{"formula": "Nb3MoSeS7", "sg": "R3m", "xc": "r2SCAN+rVV10", "electrons per atom (filled shells, Nb 4d)": 4.0, "electrons per atom (filled shells, Mo 4d)": 5.1, "band centre from the Fermi level (filled shells, Mo 4d) [eV]": -3.11, "electrons per atom (filled shells, Se 4p)": 4.2, "band centre from the Fermi level (filled shells, Se 4p) [eV]": -3.45, "electrons per atom (filled shells, S 3p)": 4.4}
{"formula": "PrMnB4", "sg": "Pbam", "case": "(110) surface, ending in PrB over B", "xc": "r²SCAN", "outer atoms move out from slab middle (B) [Å]": -0.19, "outer atoms move out from slab middle (Pr) [Å]": 0.05}
{"formula": "TlBeMnTe3", "sg": "Cmcm", "xc": "r2SCAN+rVV10", "electrons per atom (filled shells, Tl 6s)": 1.9, "band centre from the Fermi level (filled shells, Tl 6s) [eV]": -5.06, "electrons per atom (filled shells, Tl 6p)": 1.1, "electrons per atom (filled shells, Mn 3d)": 5.4, "band centre from the Fermi level (filled shells, Mn 3d) [eV]": -3.46, "electrons per atom (filled shells, Te 5s)": 1.7}
{"formula": "Mg2ZnTe3", "sg": "Cc", "case": "iron dopant on a magnesium site (Fe_Mg), Wyckoff position 4a (0, 0.08, 0)", "xc": "r2SCAN+rVV10 with HSE06 band edges", "remark": "further charges may be stable", "transition level above valence band (+1/0) [eV]": 0.68, "transition level below conduction band (+1/0) [eV]": 2.25, "transition level above valence band (0/-1) [eV]": 2.16, "transition level below conduction band (0/-1) [eV]": 0.77}